{"compound": "MgZn2MnS4", "space_group": "I-42m", "method": "DFT (r2SCAN)", "occupation n_3d per Zn atom": 10, "occupied Zn 3d band center relative to the valence band maximum [eV]": -6.29, "occupation n_3d per Mn atom": 5.3, "occupied Mn 3d band center relative to the valence band maximum [eV]": -2.25, "occupation n_3p per S atom": 5.3, "occupied S 3p band center relative to the valence band maximum [eV]": -2.64}
{"compound": "LiH", "space_group": "R3m", "system": "(0001) in-plane biaxial strain of -1.5%", "method": "DFT (r2SCAN)", "calculated Eg [eV]": 3.82}
{"compound": "Ag7Ga3", "space_group": "C2/m", "method": "DFT (r2SCAN)", "occupation n_4d per Ag atom": 9.8, "occupied Ag 4d band center relative to the Fermi level [eV]": -5.20, "occupation n_4s per Ga atom": 1.4, "occupied Ga 4s band center relative to the Fermi level [eV]": -6.38, "occupation n_4p per Ga atom": 2.5, "occupied Ga 4p band center relative to the Fermi level [eV]": -3.50}
{"compound": "AgGaS2", "space_group": "R-3m", "system": "keeping the AgInS2 lattice", "method": "DFT (r2SCAN)", "mean nearest-neighbour distance [Å]": 2.646, "⟨dNN⟩ (Ga site, 6-fold coordination) [Å]": 2.572}
{"compound": "CaO2(001) (I4/mmm) with a SnTe(100) (Fm-3m) overlayer", "method": "r²SCAN+rVV10", "W_sep [J/m²]": 0.525, "smallest cross-interface atomic separation [Å]": 1.92, "dipole-induced potential shift at the interface [eV]": -1.18}
{"compound": "C6N12O16", "space_group": "P21/c", "system": "3 GPa", "method": "rVV10", "calculated Eg (direct) [eV]": 2.390}
{"compound": "BaGa(BO3)F2", "space_group": "P63/m", "system": "at 600 K", "method": "DFT (r2SCAN)", "phonon frequency below which 50% of the heat is carried [cm-1]": 56, "phonon frequency below which 90% of the heat is carried [cm-1]": 258}
{"compound": "La2ScAu3Al4", "space_group": "P-4m2", "method": "DFT (r2SCAN)", "Au–Al nearest-neighbor distance [Å]": 2.55, "Sc–Al nearest-neighbor distance [Å]": 2.79, "La–Al nearest-neighbor distance [Å]": 3.31}